First-principles data

DFT (r2SCAN) gives the BP(001)/ZrZn₂ interface an interfacial energy per unit area (γ_int) of 1.03 J/m^2.
hybrid DFT (HSE06) gives Cr(SeO₃)₂ [P2₁/c] an ε_inf of 4.31, a refractive index n of 2.08, a refractive index anisotropy (Δn) of 0.195, an electronic zero-frequency reflectivity R(0) of 0.122 and an electronic polarizability volume of 16.2 Å³ per formula unit.
DFT (r2SCAN) predicts that Cr₂NiRh₅ [I4/mmm] (remark: metallic, and in good metals electrons carry most of the heat) has a ratio of bulk to shear moduli (K/G) of 1.59, a compressional wave velocity of 6.05 km s⁻¹, a S-wave velocity V_S of 3.54 km s⁻¹, an average acoustic velocity of 3.93 km s⁻¹, a characteristic Debye temperature Θ of 494 K and a minimal lattice thermal conductivity (k_min) of 1.3 W m⁻¹ K⁻¹.
PET-OMat-S+D3(BJ) (machine-learned potential) predicts that WZ aluminum arsenide (at 3 GPa) has a direction-averaged lattice contribution to the thermal conductivity at room temperature of 60.60 W m⁻¹ K⁻¹, a lattice thermal conductivity perpendicular to the c axis at room temperature of 57.88 W m⁻¹ K⁻¹, a lattice thermal conductivity parallel to c (300 K) of 66.06 W m⁻¹ K⁻¹ and an average lattice thermal conductivity of the isotopically pure crystal at room temperature of 60.60 W m⁻¹ K⁻¹. Experiment gives AlAs (zincblende, F-43m) at ambient pressure a thermal conductivity of 0.8 W/(cm K) and a thermal conductivity of 0.91 W/(cm K) (300 K).
DFT (r2SCAN) predicts that SrSnV₂O₈ [C2/c] has a C44 of 40.5 GPa, a C55 of 24.7 GPa, a C66 of 40.2 GPa, a C15 of 15.0 GPa, a C25 of 7.2 GPa and a C35 of 2.9 GPa.
r²SCAN+rVV10 shifted to the HSE06 gap predicts that Ac₂NSBr [C2/m] has a refractive index (589 nm, nearly ⊥ ab plane) of 2.28, a n (E ∥ b, λ = 589 nm) of 2.39 and a refractive index for 589 nm light polarised at an angle of 9° to the a-axis of 2.42.
PET-OMat-S (machine-learned potential) gives Sn₄GaS₈ [F4̄3m] an E_form of -0.36 eV per atom.
DFT (r2SCAN) gives BaSrP₂O₇ [Pnma] an atomic volume of 15.5 A^3/atom.
DFT (r2SCAN) predicts that Ca₂BN₂F [Pnma] (at 600 K) has a 100 × F_cubic/F_harmonic at classical thermal displacements of 24, a four-phonon scattering as a percentage of all scattering of heat-carrying phonons of 21 and a percentage contribution of tunneling to thermal conductivity of 26.
r²SCAN+rVV10 gives Cmcm Gd₃NbO₇(010) covered by F4̄3m BN(110) an interface separation energy of 1.37 J/m^2, a shortest nearest-neighbour distance across the interface of 1.40 angstrom and a dipole-induced potential shift at the interface of 0.55 eV.
PET-OMAD-S (machine-learned potential) predicts that InGa₂P₂As [Cm] has an E_form of -0.30 eV per atom.
DFT (r2SCAN) predicts that Ca₃SiN₃F [C2/c] has a silicon electric field gradient (V_zz) of 1.78 ×10²¹ V/m², a Si-site field-gradient asymmetry parameter of 0.35, a fluorine electric field gradient (V_zz) of -1.30 ×10²¹ V/m² and a F-site field-gradient asymmetry parameter of 0.26.